r2SCAN+rVV10 gives a cubic SrTl (110)/tetragonal Bi2O2Se (103) junction a d_min (film–substrate) of 2.38 Å.

r2SCAN+rVV10 gives a cubic ScSb (100)/cubic MnS (100) junction a d_min (film–substrate) of 2.73 Å and an interface dipole of 0.30 eV.

r2SCAN+rVV10 predicts that a cubic HfW2 (110)/cubic Y2O3 (110) junction has a d_min (film–substrate) of 1.94 Å and an interface dipole of 1.89 eV.

r2SCAN+rVV10 gives a body-centered cubic Ta (110)/tetragonal NbAs (001) junction a d_min (film–substrate) of 2.54 Å.

r2SCAN+rVV10 predicts that a hexagonal MoP (10-11)/B1 MgO (100) junction has a d_min (film–substrate) of 2.34 Å and an interface dipole of 1.25 eV.

r2SCAN+rVV10 gives a cubic RuAl (110)/monoclinic TiS3 (001) junction a d_min (film–substrate) of 2.25 Å and an interface dipole of -0.08 eV.

r2SCAN+rVV10 predicts that a cubic TiN (100)/rhombohedral RbHoS2 (10-14) junction has a d_min (film–substrate) of 2.47 Å and an interface dipole of 0.311 eV.

r2SCAN+rVV10 predicts that F-43m VFeSb(100) on Fm-3m CoO(100) has a d_min (film–substrate) of 1.84 Å.

r2SCAN+rVV10 predicts that a tetragonal CuMnAs (001)/orthorhombic TiP2S6 (100) junction has a d_min (film–substrate) of 2.21 Å and an interface dipole of -0.783 eV.

r2SCAN+rVV10 gives a hexagonal NbB2 (0001)/cubic InP (111)B junction a d_min (film–substrate) of 2.49 Å and an interface dipole of -0.534 eV.

r2SCAN+rVV10 gives an orthorhombic Si2N2O (110)/trigonal SiO2 (10-10) junction a d_min (film–substrate) of 1.62 Å.

r2SCAN+rVV10 predicts that a hexagonal SrAg5 (11-21)/orthorhombic Si2N2O (110) junction has a d_min (film–substrate) of 2.20 Å and an interface dipole of -1.33 eV.

r2SCAN+rVV10 predicts that a CaF2-type NiSi2 (110)/zinc-blende BN (110) junction has a d_min (film–substrate) of 2.00 Å and an interface dipole of 0.29 eV.

r2SCAN+rVV10 predicts that a hexagonal Ta2AlC (0001)/zinc-blende BN (110) junction has a d_min (film–substrate) of 2.10 Å and an interface dipole of -0.15 eV.

r2SCAN+rVV10 gives a hexagonal La (0001)/TiO2 (110) [P4_2/mnm] junction a d_min (film–substrate) of 2.30 Å and an interface dipole of -1.68 eV.

r2SCAN+rVV10 predicts that Pm-3m TbMg(100) on C2/m Sc2Si2O7(110) has a d_min (film–substrate) of 2.25 Å and an interface dipole of -0.07 eV.